First-principles data

FeNi3Ge (C2/c) | r2SCAN | μ_Fe 3.08 μB
thallium uranium plutonium sulfide Tl4UPu3S8 (R-3m) | r²SCAN+rVV10 | μ_U 2.39 μB | μ_Pu 4.78 μB
copper magnesium oxide CuMg31O32 (Pm-3m) | r2SCAN | μ_Cu 0.69 μB
intermetallic YTa2Co9 (R-3m) | r2SCAN | μ_Y -0.21 μB
nickel iridium boride NiIrB (Fdd2) | r2SCAN | μ_Ni 0.35 μB | μ_Ir 0.03 μB
Mn2PuGdAs2O2 (P4mm) | r2SCAN | μ_Gd 6.83 μB | μ_Pu -4.35 μB
cobalt nickel indium nitride CoNi2InN (P4/mmm) | r2SCAN | μ_Co 1.15 μB | μ_Ni 0.04 μB | μ_N 0.09 μB
Ca8ZnSn2 (C2/m) | r2SCAN | μ_Zn -0.11 μB
intermetallic Mg4NiRh5 (P4/mmm) | r2SCAN | μ_Ni 1.19 μB
intermetallic Ti2TaCo (P4/mmm) | r2SCAN | μ_Ti -0.12 μB | μ_Ta -0.04 μB | μ_Co 1.33 μB
strontium gadolinium iridium oxide Sr2GdIrO6 (C2/m) | r2SCAN | μ_Gd 6.81 μB | μ_Ir -0.85 μB
intermetallic Ni3Rh2 (I4/mmm) | r2SCAN | μ_Rh 0.93 μB
intermetallic La4CoAl (P2_1/m) | r2SCAN | μ_Al -0.04 μB
intermetallic TiNi12 (I4/mmm) | r2SCAN | μ_Ti -0.41 μB
scandium gallium carbide Sc8GaC4 (I4/m) | r2SCAN | μ_Ga -0.08 μB | μ_C -0.03 μB
Mg2CrO4 (C2/c) | r²SCAN+U | μ_Cr 1.71 μB
CaLa2Sc2In5 (P4/mbm) | r2SCAN | μ_La 0.13 μB | μ_Sc 0.20 μB
thallium barium uranium bromide TlBaUBr6 (P-31c) | r²SCAN+U | μ_U 2.79 μB
copper cobalt selenide CuCoSe4 (P2_1/c) | r2SCAN | μ_Cu -0.10 μB | μ_Co 0.76 μB
strontium magnesium iron oxide Sr4MgFe3O12 (Im-3m) | r²SCAN+U | μ_Fe 3.07 μB
Ti2Ce2O5Se2 (I4/mmm) | r2SCAN | μ_Ce 0.81 μB | μ_Ti 0.04 μB
scandium iron silicide Sc2Fe3Si (Amm2) | r2SCAN | μ_Si -0.03 μB
AmIBr (Pnma) | r²SCAN+rVV10 | μ_Am 6.68 μB | μ_I -0.03 μB
TlPu2I6 (P-31m) | r²SCAN+rVV10 | μ_Pu 5.28 μB | μ_I -0.04 μB
GeVI4 (C2/m) | r²SCAN+U+rVV10 | μ_V 2.70 μB
chromium titanium oxide CrTiO4 (P2_1/c) | r²SCAN+U | μ_Cr 1.83 μB | μ_Ti 0.04 μB
Sc6GaSb2 (P-62m) | r2SCAN | μ_Ga -0.09 μB | μ_Sb -0.03 μB
rubidium potassium arsenide Rb2KAs2 (C2/c) | r²SCAN+rVV10 | μ_As 0.16 μB
manganese iridium germanide Mn3IrGe (P2_13) | r2SCAN | μ_Ir 0.05 μB | μ_Ge -0.05 μB
rubidium indium neptunium chloride RbIn2NpCl6 (R3) | r²SCAN+U | μ_Np 3.69 μB
europium beryllium phosphide EuBe2P2 (P-3m1) | r2SCAN | μ_Eu 6.75 μB
rubidium protactinium chloride Rb2PaCl6 (P-3m1) | r²SCAN+rVV10 | μ_Pa 0.92 μB